Calculated properties

| Compound | Space group | Method | Cell volume V (Z = 2) [Å³] |
|---|---|---|---|
| Po3Se4 | P2/c | r2SCAN+rVV10 | 413.1 |